Calculated properties

With HSE06, we obtain for InBa4I2Br [No. 10] a computed electronic band gap Eg with SOC included of 0.00 eV.
Calculations on CuPF6 [No. 225] with r2SCAN yield an E_form of -2.33 eV atom⁻¹.
Calculations on PdZrSr2O6 [No. 225] with PBEsol+DMFT yield a largest screened d-shell local moment in the paramagnetic phase of 0.000 Bohr magnetons and a highest instantaneous on-site magnetic moment of the d electrons of 1.094 Bohr magnetons.
With r2SCAN, we obtain for In5ScY4 [No. 123] an In 5p PDOS per atom integrated over occupied states of 2.2 and an In 5p-band center vs. EF (occupied states) of -2.38 eV.
Calculations on InHg2AgSe4 [No. 8] with r2SCAN + SOC (remark: The undoped crystal's own electrons and holes change the coefficient by 10 μV/K or more up to 10¹⁹ per cm³ at 300 K, up to 10²⁰ at 600 K and up to 10²⁰ at 900 K, and the second set's often at heavier doping and lower temperature too. Those values, of which some even have their sign reversed, hang on the gap, and on giving electrons and holes the same relaxation time. r2SCAN usually makes a gap too narrow. HSE06 gives these bands a gap of 0.23 eV) yield a σ3/τ (undoped, 300 K) of 0.61 ×10¹⁸ per Ω m s, a σ3/τ (undoped, 600 K) of 1.8 ×10¹⁸ per Ω m s and a σ3/τ (undoped, 900 K) of 3.3 ×10¹⁸ per Ω m s.
As measured, KBr (Fm-3m) has a zone-centre TO phonon of 120 cm⁻¹ (NaCl structure, 90 K, inelastic neutron scattering). Calculations on rock-salt KBr [No. 225] with r2SCAN yield a TO phonon frequency at Γ of 116 cm^-1.
With r2SCAN, we obtain for Y6P5Se [C2/m] an elastic stiffness constant C11 of 170 GPa, an elastic stiffness constant C12 of 42.9 GPa, an elastic stiffness constant C13 of 55.7 GPa, an elastic stiffness constant C22 of 172 GPa, an elastic stiffness constant C23 of 56.3 GPa and an elastic stiffness constant C33 of 158 GPa.
With HSE06, we obtain for Cr2P [Fm-3m] a density of states within about 0.4 eV of the Fermi energy of 0.426 states/eV per atom, a spin polarisation near the Fermi level of -12.88 % and a largest local spin magnetic moment μ_spin of 3.343 Bohr magnetons.